Calculated properties

| Crystal | Theory | Remark | Lattice thermal conductivity anisotropy κ_max/κ_min at room temperature (r2SCAN+U, BTE) | Lattice thermal conductivity along the least conductive direction at room temperature (BTE, r2SCAN+U) [W m-1 K-1] | Average lattice thermal conductivity at room temperature (r2SCAN+U) [W m-1 K-1] |
|---|---|---|---|---|---|
| mullite-type Mn2YO5 | Boltzmann equation in r²SCAN+U | without scattering by spins | 1.71 | 8.01 | 10.9 |